PBEsol+DMFT run on V2Pb [I4/mmm] finished: Sommerfeld constant = 7.389 mJ/(mol K²)
a learned potential, quasi-harmonic to first order, at constant pressure, without any electrons' part, on a structure that the potential relaxed and DFT didn't run on Mg3HfNi8Ga4 [Pm-3m] finished: Cp at 300 K (MLIP) = 382 J/(mol K)
DFT (r2SCAN) run on AlGa₂Sc₃ [Cmmm, orthorhombic] finished: ΔE_hull = 57 meV per atom, atomisation energy per atom = 4.13 eV/atom, DOS at the Fermi level = 0.39 per eV per atom, bare linear specific-heat coefficient γb = 5.58 mJ/(mol K²), density = 4.43 g/cm³
DFT (r2SCAN) run on ordered Hf₀.₅Ti₀.₅In [P4/mmm, tetragonal] finished: ΔE_hull = 7 meV per atom, atomisation energy per atom = 4.21 eV/atom, DOS at the Fermi level = 0.51 per eV per atom, bare linear specific-heat coefficient γb = 2.38 mJ/(mol K²), density = 9.30 g/cm³, formation energy with SOC = -0.256 eV/atom
r2SCAN+rVV10 run on EuCaPBr [R3m, rhombohedral] finished: ΔE_hull = 8 meV per atom, atomisation energy per atom = 4.22 eV/atom, DOS at the Fermi level = 0.20 per eV per atom, bare linear specific-heat coefficient γb = 1.88 mJ/(mol K²), density = 4.55 g/cm³
DFT (r2SCAN) run on Rh₃La [R3̄m, rhombohedral] finished: heat capacity Cv at 50 K = 41.6 J/(mol K), heat capacity Cv at 100 K = 74.4 J/(mol K), heat capacity Cv at 200 K = 92.0 J/(mol K), heat capacity Cv at 298 K = 96.0 J/(mol K), heat capacity Cv at 600 K = 98.8 J/(mol K), heat capacity Cv at 1000 K = 99.6 J/(mol K)
r2SCAN+U run on PuIn₂FeO₈ [Cmmm, orthorhombic] finished: heat capacity Cv at 50 K = 41 J/(mol K), heat capacity Cv at 100 K = 104 J/(mol K), heat capacity Cv at 200 K = 193 J/(mol K), heat capacity Cv at 298 K = 238 J/(mol K), heat capacity Cv at 600 K = 281 J/(mol K), heat capacity Cv at 1000 K = 293 J/(mol K)
DFT-PBEsol run on pyrite-type MgSe₂ finished: directionally averaged linear coefficient of thermal expansion (CTE) at 300 K = 12.16 ×10⁻⁶ K⁻¹, overall Grueneisen parameter (T = 300 K) = 1.142, Cp at 300 K = 71.01 J/(mol K), third-law entropy at 298.15 K = 102.03 J/(mol K)
r2SCAN+rVV10 run on GdTe₂ [P4/nmm, tetragonal] finished: ΔE_hull = 6 meV per atom, atomisation energy per atom = 4.49 eV/atom, DOS at the Fermi level = 0.20 per eV per atom, bare linear specific-heat coefficient γb = 1.41 mJ/(mol K²), density = 7.80 g/cm³, formation energy with SOC = -1.388 eV/atom
PBEsol+DMFT run on Nb₄Hf₂C₃ [C2/m, monoclinic] finished: Sommerfeld constant = 7.731 mJ/(mol K²)
DFT (r2SCAN) run on Mn₄MgS₆ [P1̄, triclinic] finished: ΔE_hull = 71 meV per atom, atomisation energy per atom = 4.00 eV/atom, DOS at the Fermi level = 0.12 per eV per atom, bare linear specific-heat coefficient γb = 3.1 mJ/(mol K²), density = 3.67 g/cm³
DFT (r2SCAN) run on Nb₂TiUO₁₀ [Fddd, orthorhombic] finished: heat capacity Cv at 50 K = 46 J/(mol K), heat capacity Cv at 100 K = 122 J/(mol K), heat capacity Cv at 200 K = 216 J/(mol K), heat capacity Cv at 298 K = 265 J/(mol K), heat capacity Cv at 600 K = 321 J/(mol K), heat capacity Cv at 1000 K = 337 J/(mol K)